Compound	Symmetry	Functional	Remark	Total spin moment per formula unit [μB]
CsCaSb	P4/nmm	r2SCAN+rVV10	-	0.00
CaY2H4O2	C2/m	DFT-r2SCAN	-	0.00
Be2SiO4	Pc	DFT-r2SCAN	-	0.00
GdLaPt4	F-43m	DFT-PBE	another spin order may be lower	6.99
K4V5O14	C2	DFT-r2SCAN	the magnetic order is undecided	1.00
NaBeP	P63/mmc	r2SCANh	-	0.00
KMnTe2	I-4m2	DFT-r2SCAN	-	4.0
UNi6Ge6	P6/mmm	rVV10	another spin order may be lower	2.52
KAcO2	R-3m	r2SCAN+rVV10	-	0.00
TiCoPt	I4mm	DFT-r2SCAN	-	1.3
NbP	I41md	DFT-r2SCAN	-	0.00
K3MnS4	P-6	r2SCAN+rVV10	-	0.00